DFT results

With r²SCAN, we obtain for ReCaO3 in R-3c, #167 a largest atomic magnetic moment of 1.20 Bohr magnetons and a net magnetization of 0.00 T.
With r²SCAN, we obtain for Co5Se6 in R-3, #148 a ΔEf of -0.26 eV/atom.
Calculations on PbSO4 in Cmcm, #63 with PBE yield a ΔEf of -1.41 eV/atom. Experiment gives PbSO4 (BaSO4 type, Pnma) a formation enthalpy of -219.9 kcal/mol (298 K).
Calculations on MnPd3Be in Pm-3m with r²SCAN yield a ρ of 8.68 g/cm³, a ΔE vs. competing phases of 283 meV/atom, a cohesive energy of 4.10 eV/atom and a DOS(EF) of 0.06 per eV per atom.
With r²SCAN+rVV10, we obtain for B1 YP a ΔEf of -1.89 eV/atom. As measured, YP (Fm-3m) has a formation enthalpy of -73.7 kcal/mol (NaCl type).
Calculations on Mn4TmGe2 in P4_2/mnm, #136 with r²SCAN (remark: 4f moments left out) yield a largest atomic magnetic moment of 3.57 Bohr magnetons, a net magnetization of 0.00 T, a magnitude of the spin polarization at the Fermi level of 0.0 % and a min(E_non-FM) − EFM of -218.3 meV per magnetic atom.
With PBEsol, of the electrons alone, we obtain for Be2KBr3Cl2 in C2, #5 an index of refraction (n) of 1.730 and an optical birefringence of 0.019.
Calculations on ZnCuLaAsP in P3m1, #156 with r²SCAN yield a static k value of 25.6.